a-Cu₅₈Zr₄₂
functional: DFT-r2SCAN
remark: a learned potential made the glass; this method failed its lab check
total thermal conductivity λ at T = 100 K: 1.89 W/m·K
total thermal conductivity λ at T = 150 K: 2.65 W/m·K
total thermal conductivity λ at T = 200 K: 3.37 W/m·K
total thermal conductivity λ at T = 250 K: 4.08 W/m·K
total thermal conductivity λ at T = 400 K: 6.25 W/m·K
total thermal conductivity λ at T = 500 K: 7.75 W/m·K

a-Mo₇₂Ni₂₈
functional: DFT-r2SCAN
remark: a learned potential made the glass; this method failed its lab check
total thermal conductivity λ at T = 100 K: 2.93 W/m·K
total thermal conductivity λ at T = 150 K: 4.20 W/m·K
total thermal conductivity λ at T = 200 K: 5.38 W/m·K
total thermal conductivity λ at T = 250 K: 6.53 W/m·K
total thermal conductivity λ at T = 400 K: 9.89 W/m·K
total thermal conductivity λ at T = 500 K: 12.1 W/m·K